Calculated properties

r2SCAN run on Ca3Li2Zn2P4 (space group P-3m1) finished: unit cell volume = 210.1 Å³, number of formula units Z = 1, volume per atom = 19.10 Å³
MACE-MPA-0 (machine-learned potential) run on Co6 Mn5 Si1 (space group Immm) finished: unit cell volume = 278.4 Å³, number of atoms in the cell = 24, volume per atom = 11.60 Å³
HISS run on As1 Ga5 N4 (space group Imm2) finished: unit cell volume (20 atoms) = 257.4 Å³
r2SCAN run on Lu3 N1 Tl1 (space group Pm3̄m) finished: unit cell volume = 100.9 Å³, number of formula units Z = 1
mBEEF run on Nb1 Ta1 V1 W1 (space group F4̄3m) finished: unit cell volume = 251.8 Å³, number of formula units Z = 4
r2SCAN run on Ba3 F2 S4 Ti1 (space group P1̄) finished: unit cell volume = 541.0 Å³, number of formula units Z = 2
MACE-MPA-0 (machine-learned potential) run on SrLaInO4 (space group I4mm) finished: unit cell volume = 219.1 Å³, number of atoms in the cell = 14
r2SCAN run on Ge1 Ir1 O3 (space group P3̄1m) finished: unit cell volume (Z = 2) = 132.6 Å³
AM05 run on AlB2-type lutetium diboride (space group P6/mmm) finished: unit cell volume (Z = 1) = 32.64 Å³
PBEsol run on AuBiCr2O6 (space group Pmm2) finished: unit cell volume = 120.7 Å³, number of atoms in the cell = 10, volume per atom = 12.07 Å³
PBEsol run on Al2PN (space group P4/mmm) finished: unit cell volume = 49.68 Å³, number of atoms in the cell = 4
PBEsol run on Sc2AlN3 (space group P-3m1) finished: unit cell volume = 122.8 Å³, number of formula units Z = 2, volume per atom = 10.24 Å³
PBEsol run on layered LiRhO2 (space group R-3m) finished: unit cell volume (hexagonal axes) = 111.7 Å³, number of formula units Z = 3, volume per atom = 9.305 Å³
PBE+D3(BJ) run on Ga2 S1 Se1 (space group P6̄m2) finished: unit cell volume = 183.8 Å³, number of formula units Z = 2
r2SCAN run on Y2NiZnSi2 (space group Pmm2) finished: unit cell volume = 113.7 Å³, number of formula units Z = 1
LDA run on ordered Sn₀.₅Ge₀.₅Se₂ (space group P2/m) finished: unit cell volume = 137.5 Å³, number of atoms in the cell = 6
r²SCAN+SOC run on Cd1 Hg4 S3 Se2 (space group I4mm) finished: unit cell volume (20 atoms) = 436.8 Å³
PET-OMat-S (machine-learned potential) run on Ca1 Rh1 Sb2 (space group P4/nmm) finished: unit cell volume = 192.8 Å³, number of formula units Z = 2
r2SCAN run on Mg2Ir (space group I4/mmm) finished: unit cell volume = 99.06 Å³, number of formula units Z = 2, volume per atom = 16.51 Å³
r2SCAN run on BaCoIrGe2 (space group I-4m2) finished: unit cell volume (10 atoms) = 206.4 Å³, volume per atom = 20.64 Å³
PET-OMat-S (machine-learned potential) run on YScO₃ (yttrium scandate) (space group P2₁/m) finished: unit cell volume = 138.6 Å³, number of atoms in the cell = 10
HSE06 run on Ir1 Pd4 Ru1 Si3 (space group Amm2) finished: unit cell volume (Z = 2) = 251.4 Å³
r²SCAN+rVV10 run on Ba5 O1 Se4 (space group I4) finished: unit cell volume = 665.0 Å³, number of formula units Z = 2, volume per atom = 33.25 Å³
r2SCAN run on Ga3 N2 Sb1 (space group Cm) finished: unit cell volume (24 atoms) = 390.4 Å³, volume per atom = 16.27 Å³